DFT results

With r2SCAN+SOC, we obtain for SrAsS3 (P1) a SOC-induced valence-band spin splitting of 5 meV and a magnitude of the conduction-band spin splitting of 12 meV.

With r2SCAN, against HSE06's band edges, we obtain for an O interstitial in rocksalt calcium oxide a donor ionization energy of 4.74 eV, an acceptor ionization energy of 3.34 eV and a deepest defect energy level (above the VBM or below the CBM, whichever is closer) of 1.98 eV.

With DFT-r2SCAN, we obtain for U2Ni3Si6 (Cmmm) an incompressibility of 140 GPa.

Calculations on Hf2ZrAuN (P4/mmm) with DFT-r2SCAN yield an ε_2 at 0.5 eV excluding the intraband (Drude) term of 2.9, an ε_2 at 0.75 eV excluding the intraband (Drude) term of 14, an ε_2 at 1 eV excluding the intraband (Drude) term of 23, an ε_2 at 1.25 eV excluding the intraband (Drude) term of 22, an ε_2 at 1.5 eV excluding the intraband (Drude) term of 16 and an ε_2 at 2 eV excluding the intraband (Drude) term of 21.

Calculations on Fr2NaAs (P63/mmc) with r2SCAN+rVV10 yield a formation energy from the elements of -0.44 eV/atom.

Calculations on BaCuBi (P63/mmc) with r2SCAN+rVV10 yield a Bi 6p orbital occupancy per atom of 4.6 and a DOS-weighted average of E − E_F over occupied Bi 6p states of -2.58 eV.

Calculations on AgCr2BiF8 (I422) with DFT-PBEsol yield a highest spin moment of any atom of 3.169 μB.

With DFT-r2SCAN, we obtain for FeCo5 (Cmmm) a principal EFG component V_zz at the Fe site of -0.24 ×10²¹ V/m² and an EFG asymmetry (Fe) of 0.16.

With DFT-r2SCAN, we obtain for RbPd2O3 (R-3m) (temp. 600 K) an a-axis κ_ph within one 100 nm crystallite of 3.7 W m⁻¹ K⁻¹, a single-grain lattice thermal conductivity κ_l (b axis, 100 nm grain) of 3.7 W m⁻¹ K⁻¹ and a single-grain lattice thermal conductivity κ_l (c axis, 100 nm grain) of 0.86 W m⁻¹ K⁻¹.

Calculations on Ra2PaF11 (Ibam) with DFT-r2SCAN yield an E above hull of 1 meV/atom, a cohesive energy per atom of 4.84 eV/atom, a theoretical density of 5.25 g cm⁻³ and a DFT+SOC formation energy of -3.493 eV/atom.

With DFT-r2SCAN, we obtain for Gd2Co17 (R-3m) a R(450 nm) of 60 %, a R(550 nm) of 56 %, a R(633 nm) of 56 % and a R(650 nm) of 57 %.

With PET-OMat-S+D3(BJ) (machine-learned potential), we obtain for Cs2K4I5Br (Amm2) (shear strain of +1.8% between the [001] and [010] directions) a strain energy of 0.104 meV/atom and a shear component of the stress tensor of 0.042 GPa.

With DFT-PBEsol, we obtain for Nb2WMo4 (R3m) a lowest zone-center optical phonon frequency (negative if imaginary) of 153.9 1/cm, a phonon resistivity ρ_ph perpendicular to c at room temperature of 5.461 uOhm cm, a c-axis ρ_e-ph at room temperature of 5.683 uOhm cm, an electron-phonon coupling parameter of 0.265 and an electronic mean free path ℓ at room temperature of 16.18 nm.

Calculations on N incorporated on the O sublattice in SrSnO3 (strontium stannate) (Cmcm) (8f site at (0, 0.37, 0.55), most favorable growth conditions for the defect) with r2SCAN with HSE06 band edges (remark: further charges may be stable) yield a defect formation energy at mid-gap of 2.91 eV.

Calculations on BaHN (I4mm) with DFT (LDA) yield a one-third of the trace of the high-frequency dielectric tensor of 5.136, a directionally averaged long-wavelength refractive index of 2.266 and a signed birefringence (n_ε − n_ω) of -0.136.

With DFT-HSE06, we obtain for LaPt2InSi (P4/nmm) a calculated E_g of 0.00 eV.

Calculations on HfTiGe4 (Amm2) (+2.4% biaxial strain parallel to (001), zero out-of-plane strain) with DFT-r2SCAN yield a lowest zone-center optical phonon frequency (negative if imaginary) of 81.97 1/cm.

With DFT-PBEsol, we obtain for AuSn2Sb (R3m) a lowest zone-center optical phonon frequency (negative if imaginary) of 69.95 1/cm.

Calculations on HfWRuC (P-6m2) with DFT-PBEsol yield a lowest zone-center optical phonon frequency (negative if imaginary) of 47.52 1/cm, a phonon resistivity ρ_ph perpendicular to c at room temperature of 23.34 uOhm cm, a c-axis ρ_e-ph at room temperature of 89.33 uOhm cm, an electron-phonon coupling parameter of 0.490 and an electronic mean free path ℓ at room temperature of 4.495 nm.

Calculations on CrPaSi2O8 (I-4m2) with DFT-HSE06 yield a calculated minimum direct band gap of 3.09 eV and a calculated band-gap energy (incl. SOC) of 3.00 eV.

With r2SCAN+rVV10, we obtain for non-crystalline Hf21.6Sc19.9O29.2N29.2 (remark: a learned potential made the glass) a mass per unit volume of 7.30 g cm⁻³.

With DFT-r2SCAN, we obtain for Ca2Bi2Se5 (P-3m1) a calculated maximum bandgap in the neighbourhood of the Fermi energy of 1.225 eV and a calculated HOMO-LUMO energy gap ΔE_HL of 1.225 eV.

With a fit to the RPA's screening (on r2SCAN's bands), we obtain for Ag2MgGeTe4 (I-4) a screening wavenumber of 1.13 Å⁻¹.

Calculations on Fe6Co (R-3m) with DFT-r2SCAN yield a shear modulus μ of 66 GPa.